First-principles data

crystal; space group; system; method; result
ordered Ga0.75Al0.25P; I-42m; Ga-site vacancy, 4d (0, 0.5, 0.25), growth limit minimizing the defect's ΔHf; r²SCAN with HSE06 band edges; formation energy with Fermi level at valence band top (charge -3) 7.03 eV
La2RuRh4B4; Fmmm; (010) surface; r²SCAN; surface energy 1.80 J/m2
PbSn3Te4; Pm-3m; -; SG4; energy of mixing from PbTe and SnTe in the Fm-3m structure 6.244 meV/atom
Pd4Zr3P4; Pm; -; r²SCAN; "sunlight absorbed by an opaque piece 49 %; daylight through a 10 nm film 22 %; width of hyperbolic range 0.00 eV; mean interband ε2 from 800 to 2500 nm 24"
LaPdCd; P-62m; (10-10) surface, 13.2 Å film; GGA-PBEsol; surface energy 1.19 J/m2
HgV2P4O14; P-1; -; r²SCAN+U; net moment 0.19 μB/atom
GaAgPdPt; P4mm; constrained to the PtPdAgAl lattice; MS-PBEl; "density of states within about 0.2 eV of the Fermi level 0.253 states/eV per atom; mean Fermi velocity 9.581 10⁵ m/s"
CoSi (111)/LiRhO2 (0001) interface; -; -; r²SCAN+rVV10; "shortest distance across 1.77 Å; interface dipole 3.48 eV"
monoclinic yttrium oxyhydroxide; -; -; r²SCAN; "mean phonon frequency (Y) 198 cm-1; mean phonon frequency (O) 397 cm-1; mean phonon frequency (H) 1585 cm-1"
ZB gallium arsenide; -; substitutional Ti on the Ga site, growth conditions giving the lowest defect formation energy; r²SCAN with HSE06 band edges; "formation energy with Fermi level at valence band top (charge +1) 1.18 eV; formation energy with Fermi level at valence band top (charge 0) 1.73 eV; formation energy with Fermi level at valence band top (charge -1) 2.90 eV"
GaCdAgTe3(010); Cm; top layer GaCdAgTe3, then GaCdAgTe3; r²SCAN+rVV10; tensile surface stress averaged over directions 0.5 N/m
orthorhombic perovskite PZO; Pbam; substitutional Nb on the Zr site; HSE06; "zero phonon line (hole capture at charge 0) 3.26 eV; relaxation energy (hole capture at charge 0) 0.97 eV; mean phonon energy (hole capture at charge 0) 79 meV; lower bound on the Huang Rhys factor (hole capture at charge 0) 12.2; classical barrier to nonradiative capture (hole capture at charge 0) 1.37 eV; emission peak if radiative (hole capture at charge 0) 2.30 eV"